Simulation summary

| Compound | Method | Remark | ΦBn [eV] | ΦBp [eV] | measured |
|---|---|---|---|---|---|
| KNdS₂(101̄4) (R3̄m) covered by iron carbide (110) (Pnma) | r²SCAN+rVV10 with HSE06 band edges | this method failed a lab check: a barrier's change between two metals on one substrate; 4f levels left out | 0.84 | 2.24 | - |
| yttrium arsenide/zinc sulfide (110) | r²SCAN with HSE06 band edges | this method failed a lab check: a barrier's change between two contacts on one III–V crystal; this method failed a lab check: a barrier's change between two nitrides or other such compounds on Si or Ge | 1.26 | 2.10 | - |
| magnesium fluoride (100) (P4₂/mnm) covered by tungsten disilicide (001) (I4/mmm) | r²SCAN+rVV10 with HSE06 band edges | this method failed a lab check: a barrier's change between two metals on one substrate | 2.55 | 7.08 | - |
| gold/β-Ga₂O₃(001) | r²SCAN with HSE06 band edges | this method failed its lab check | 1.45 | 2.73 | Au on Ga2O3 (β): Schottky barrier for electrons 1.38 eV (I-V) |